Computed values

Formula  Symmetry  Method  Energy offset between the first and second valence bands [eV]
K2AgNpO6  I4/mmm  DFT-r2SCAN  0.51
ErNa₃Br₆  C2  r²SCAN+rVV10  0.01
C₂₂H₂₈N₂O₆  P1̄  r²SCAN+rVV10  0.12
NpRa₄N₅  I4  DFT-r2SCAN  0.34
GaPbF₅  C2/c  DFT-r2SCAN  0.14
Al₂Mg₂Se₅  P3̄m1  r²SCAN+rVV10  0.00
C4H9B5La2O15  Cc  r²SCAN+rVV10  0.00
C₂₆H₃₄Br₄Ru₂  P1̄  r²SCAN+rVV10  0.00